Computed values

KBaScF6 in P-31c / r2SCAN / m_h* (ab plane): 26 m_e / hole mass parallel to the c-axis: 7.8 m_e
RbLiWBr6 in C2/c / r2SCAN+U+rVV10 / b-axis hole mass m_h,b: 4.1 m_e / hole effective mass along the a axis: 16 m_e
C2HO2Br3 in C2/c / r2SCAN+rVV10 / b-axis hole mass m_h,b: 3.6 m_e / hole eff. mass (2° from a): 13 m_e
PbPdP2O7 in Pnma / r2SCAN / b-axis hole mass m_h,b: 0.35 m_e
ThB2O5 in C2/c / r2SCAN / hole effective mass along [101]: 0.62 m_e / b-axis hole mass m_h,b: 2.6 m_e / hole effective mass along a direction 6° from [10−1]: 6.7 m_e
Sr2(BO3)Br in P-3m1 / r2SCAN / m_h* (ab plane): 1.1 m_e
Co3SnO8 in P6_3mc / r2SCAN+U / m_h* (ab plane): 5.6 m_e / hole mass parallel to the c-axis: 14 m_e
TlGd(SeO4)2 in P-3m1 / r2SCAN / m_h* (ab plane): 14 m_e / hole mass parallel to the c-axis: 9.8 m_e
AgCm2Cl8 in C2/m / r2SCAN+rVV10 / b-axis hole mass m_h,b: 2.6 m_e / hole effective mass at 14° from the c axis: 9.4 m_e
Na3Sc2TiTe6 in C2/m / r2SCAN+rVV10 / b-axis hole mass m_h,b: 2.3 m_e / hole effective mass perpendicular to the bc plane: 3.6 m_e / hole mass parallel to the c-axis: 9.1 m_e
C32H40N2O4 in P1 / r2SCAN+rVV10 / hole mass parallel to the c-axis: 19 m_e / hole eff. mass (4° from a): 24 m_e
Cs3KMn2Br8 in P-3m1 / r2SCAN+U+rVV10 / m_h* (ab plane): 2.4 m_e / hole mass parallel to the c-axis: 12 m_e
Ca(SH)I in P6_3mc / r2SCAN+rVV10 / m_h* (ab plane): 1.2 m_e / hole mass parallel to the c-axis: 2.7 m_e
C15H10ClN3O5 in P-1 / r2SCAN+rVV10 / hole eff. mass (2° from a): 2.7 m_e / hole effective mass at 3° from the c axis: 31 m_e
Mg5SeS4 in I4/mmm / r2SCAN / m_h* (ab plane): 0.96 m_e / hole mass parallel to the c-axis: 1.3 m_e
C3H4N4O2 in P2_1/c / r2SCAN+rVV10 / b-axis hole mass m_h,b: 37 m_e / effective hole mass along a direction tilted 2° from the normal to the a–b plane: 44 m_e
Na2LiIBr6 in P1 / r2SCAN+rVV10 / hole effective mass at 21° from the normal to the ac plane: 0.98 m_e / hole effective mass along a direction 9° from [1−1−1]: 2.6 m_e / hole eff. mass (21° from a): 3.5 m_e
Ag3WCl8 in C222 / r2SCAN+U+rVV10 / b-axis hole mass m_h,b: 1.1 m_e / hole mass parallel to the c-axis: 2.3 m_e
ZrSnSi2O7 in C2 / r2SCAN / effective hole mass along a direction tilted 26° from the normal to the a–b plane: 1.2 m_e / b-axis hole mass m_h,b: 2.6 m_e / hole effective mass along a direction 5° from [10−1]: 20 m_e
Cs2SrSnO4 in I-4 / r2SCAN / m_h* (ab plane): 4.0 m_e / hole mass parallel to the c-axis: 12 m_e
C13H17ClN2O in P-1 / r2SCAN+rVV10 / hole effective mass along a direction 4° from [10−1]: 3.6 m_e / hole effective mass at 21° from the normal to the ac plane: 24 m_e
Na2TaNbTe4 in P-6m2 / r2SCAN+rVV10 / m_h* (ab plane): 0.36 m_e / hole mass parallel to the c-axis: 2.6 m_e
CaCo(CO3)2 in R-3 / r2SCAN+U / m_h* (ab plane): 2.4 m_e / hole mass parallel to the c-axis: 9.1 m_e
Ti5O8 in P1 / r2SCAN+U / hole effective mass along a direction 22° from [110]: 7.3 m_e / hole effective mass along a direction 25° from [1−1−1]: 13 m_e / hole effective mass along a direction 9° from [01−1]: 21 m_e
Cs2Li2CdF6 in C2/m / r2SCAN / hole mass parallel to the c-axis: 3.6 m_e / b-axis hole mass m_h,b: 6.8 m_e
BaScHS2 in P4/mmm / r2SCAN / m_h* (ab plane): 0.43 m_e / hole mass parallel to the c-axis: 1.8 m_e
Al3AsTe3 in Cm / r2SCAN+rVV10 / b-axis hole mass m_h,b: 0.26 m_e / effective hole mass along a direction tilted 4° from the normal to the a–b plane: 2.6 m_e / hole eff. mass (4° from a): 6.9 m_e
MnCrTeO6 in C2/c / r2SCAN+U / hole effective mass along a direction 13° from [101]: 3.8 m_e / b-axis hole mass m_h,b: 4.0 m_e / hole effective mass along a direction 19° from [10−1]: 5.4 m_e
CuFeBr4 in I-4 / r2SCAN+U+rVV10 / m_h* (ab plane): 5.8 m_e / hole mass parallel to the c-axis: 7.6 m_e
Bi2InRhO6 in P2_1/c / r2SCAN / hole effective mass along a direction 10° from [10−1]: 2.3 m_e / b-axis hole mass m_h,b: 3.8 m_e / hole effective mass along a direction 25° from [101]: 4.0 m_e
ZrBr2 in P-1 / r2SCAN+rVV10 / hole effective mass at 10° from the c axis: 3.7 m_e / hole effective mass m_h* at 7° from [010]: 4.5 m_e / hole effective mass perpendicular to the bc plane: 40 m_e
RbBa2BiO in P4/mmm / r2SCAN+rVV10 / m_h* (ab plane): 0.28 m_e / hole mass parallel to the c-axis: 0.38 m_e